DFT results

Se substituting for As at the Ag(110)/GaAs(110) interface, impurity sheet density 2.2×10¹⁴ cm⁻² | r²SCAN (remark: a lone dopant may differ; an idealized interface; this method failed its lab check on Si and Ge) | ΔΦ_Bn (doped − undoped): -0.02 eV
Ti substituting for Pt at the PtSi(001)/Si(001) interface, impurity sheet density 0.84×10¹⁴ cm⁻² | r²SCAN (remark: the Fermi level reaches a band edge; an idealized interface; this method failed its lab check) | ΔΦ_Bn (doped − undoped): -0.06 eV